r²SCAN predicts that RuNbO4 (C2/m) has a volume of the unit cell (24 atoms) of 267.6 Å³.
MACE-MPA-0 (machine-learned potential) gives EuHfO2Cl2 (P4mm, tetragonal) a cell volume (6 atoms) of 108.4 Å³.
optB88-vdW gives Ca2Au2AsBi (P3m1, trigonal) a cell volume of 148.6 Å³ and a number of atoms in the cell of 6.
vdW-DF2 gives AgIO3 (Pca21, orthorhombic) a unit cell volume of 698.4 Å³ and a number of atoms in the cell of 40.
GGA-PBEsol gives Zr5Co (P4/mmm, tetragonal) a conventional cell volume of 119.3 Å³ and a number of atoms in the cell of 6.
MEAM (force field) gives Co8Pt (I4/mmm, tetragonal) a unit cell volume of 210.7 Å³ and a number of atoms in the cell of 18.
PET-OMat-S (machine-learned potential) predicts that Zr4Nb2C3N3 (Pm, monoclinic) has a conventional cell volume (12 atoms) of 145.0 Å³.
r2SCAN+D3(BJ) predicts that TaSe3 (P21/m, monoclinic) has a volume of the conventional unit cell (Z = 4) of 348.0 Å³.
r²SCAN predicts that Al3GaGeAs2Se (Cm, monoclinic) has a cell volume (16 atoms) of 372.9 Å³.
GGA-PBEsol predicts that NbTaGe (I4/mmm) has a cell volume V of 203.6 Å³ and a number of formula units Z of 4.
PBEsol+D3(BJ) gives fcc Ca a unit cell volume (4 atoms) of 152.9 Å³.
r²SCAN predicts that Y3Zn2Al3 (Cmcm) has a cell volume (Z = 4) of 688.6 Å³.